Simulation summary

Rb<sub>4</sub>K<sub>2</sub>BiSb (space group No. 187) by r2SCAN+rVV10 → formation energy relative to the convex hull 3 meV/atom, cohesive energy of the solid 1.83 eV/atom, theoretical density 3.34 g/cm3, formation enthalpy with spin-orbit coupling -0.516 eV/atom
SrAlF<sub>5</sub> (space group No. 87) by r2SCAN meta-GGA → formation energy relative to the convex hull 11 meV/atom, cohesive energy of the solid 5.44 eV/atom, theoretical density 3.90 g/cm3
Ba<sub>2</sub>GeS<sub>3</sub>F<sub>2</sub> (space group No. 62) by r2SCAN meta-GGA → formation energy relative to the convex hull 0.0 meV/atom, cohesive energy of the solid 4.77 eV/atom, theoretical density 4.34 g/cm3
CdSbAsO6 (space group P-31c) by r2SCAN meta-GGA → formation energy relative to the convex hull 14 meV/atom, cohesive energy of the solid 4.08 eV/atom, theoretical density 6.26 g/cm3, formation enthalpy with spin-orbit coupling -1.456 eV/atom